Computed values

crystal; symmetry; theory; remark; result
GeO2; Pbcn, #60; r²SCAN; -; "unit cell volume 332.6 Å³; number of atoms in the cell 36"
RuPt2RhAl2; P-4m2, #115; optB86b-vdW; -; unit cell volume (6 atoms) 101.4 Å³
SiO2; P6_422, #181; SevenNet-l3i5+D3(BJ) (machine-learned potential); -; unit cell volume (Z = 3) 124.6 Å³
tetragonal AgGaS2; -; LDA; -; "unit cell volume 324.3 Å³; number of atoms in the cell 16"
Lu4CoIr3; Im-3m, #229; r²SCAN; -; "unit cell volume (Z = 2) 294.2 Å³; volume per atom 18.39 Å³"
Ru2Os2Ir3; P-3m1; r²SCAN; -; unit cell volume (7 atoms) 97.65 Å³
UCu2Si2; I4/mmm, #139; HSE; -; unit cell volume (Z = 2) 161.6 Å³
ordered Ca3Sn0.75Si0.25O; Im-3m, #229; r²SCAN; -; "unit cell volume (40 atoms) 883.3 Å³; volume per atom 22.08 Å³"
PtPdNiGa; Pmmm, #47; HISS; -; "unit cell volume (Z = 1) 55.58 Å³; volume per atom 13.89 Å³"
Mg2TiNbO5N; P-1, #2; r²SCAN; -; unit cell volume (Z = 2) 215.4 Å³
SrTiO3; R-3, #148; SOGGA; -; unit cell volume (hexagonal axes, Z = 6) 389.2 Å³
AgAlO2; R-3m; GGA-PBE; -; unit cell volume (hexagonal axes, Z = 3) 129.9 Å³
Pb2SnTiO6; P4mm, #99; GGA-PBEsol; -; "unit cell volume 131.7 Å³; number of atoms in the cell 10"
Cd5Zr2S4Cl10; P2; r2SCAN+rVV10; -; "unit cell volume 1102 Å³; number of formula units Z 2"
ordered K0.5Li0.5SnBr3; R3, #146; r²SCAN; -; unit cell volume (hexagonal axes, 30 atoms) 1051 Å³
Na5(IO3)4F·2H2O; I4, #79; r2SCAN+rVV10; -; unit cell volume (56 atoms) 866.3 Å³
HfZrTi2Ta4Ge4; Amm2, #38; GAM; -; "unit cell volume 426.5 Å³; number of formula units Z 2"
CaSnO3; R-3; MACE-MPA-0 (machine-learned potential); -; unit cell volume (hexagonal axes, Z = 6) 415.6 Å³
CeAl2Ge2; P-3m1, #164; PET-OMat-S (machine-learned potential); -; "unit cell volume 109.6 Å³; number of formula units Z 1"
IrCu; P4/mmm, #123; GGA-PBE; -; unit cell volume (2 atoms) 26.86 Å³
Au6SnGe2; C2/m; r²SCAN; -; unit cell volume (18 atoms) 357.5 Å³
GaBiTe2; R-3m, #166; PET-MAD-S 1.6 (machine-learned potential); -; "unit cell volume (hexagonal axes) 371.2 Å³; number of atoms in the cell 12"
PbSnSe2; R-3m, #166; GGA-PBE; -; unit cell volume (hexagonal axes, Z = 3) 347.3 Å³
LaPd; P6_3/mmc, #194; HSE12s+SOC; -; "unit cell volume 108.9 Å³; number of atoms in the cell 4; volume per atom 27.22 Å³"
Zr3N; P6_322, #182; rev-vdW-DF2; -; "unit cell volume 144.4 Å³; number of formula units Z 2"
KAsH2; Pmmn; r²SCAN; -; unit cell volume (8 atoms) 173.3 Å³
NbW2MoSi8; Cmmm, #65; r2SCAN+SOC; -; unit cell volume (Z = 2) 328.2 Å³
TeMoO6; P4mm, #99; GGA-PBEsol; -; "unit cell volume 109.3 Å³; number of atoms in the cell 8; volume per atom 13.66 Å³"
InGa3As2SbP; Pm, #6; GGA-PBEsol; -; "unit cell volume 198.5 Å³; number of formula units Z 1"
TaRhCo4; F-43m, #216; r²SCAN; doubtful; unit cell volume (24 atoms) 295.4 Å³
In5Ga3; I4/mcm; r²SCAN; -; "unit cell volume 756.5 Å³; number of formula units Z 4"
Zr3NbFe8; R3m, #160; r²SCAN; -; "unit cell volume (hexagonal axes) 525.2 Å³; number of atoms in the cell 36; volume per atom 14.59 Å³"